Calculated properties

- BiInMgH [P4/nmm]: DFT (r2SCAN) volume of the unit cell 163.1 Å³, number of atoms in the cell 8, volume per atom 20.39 Å³
- MgCa₃Te₄ [Cmmm]: r²SCAN+rVV10 volume of the unit cell (Z = 2) 487.8 Å³